Computed values

DFT (r2SCAN) run on TaW₂Nb (F4̄3m), lattice parameters set to TaW₂Mo values (remark: doubtful) finished: mean free path of electrons at 300 K = 11.61 nm
DFT-PBEsol run on TaRuNiAl (P4mm), (110) surface, 10.7 Å film (remark: doubtful: it includes the strain energy of another functional's geometry) finished: γ_surf = 2.17 J/m2
DFT (r2SCAN) run on Li6O3(O2)5 (Pm) finished: calculated density = 2.28 g/cc, decomposition energy ΔEd (compound minus competing phases) = 96 meV atom⁻¹, crystal binding energy relative to isolated atoms = 3.32 eV atom⁻¹, total DOS at the Fermi energy = 0.23 per eV per atom
DFT (r2SCAN) run on CsPtAg (P6₃/mmc) finished: formation energy from the elements = 0.15 eV atom⁻¹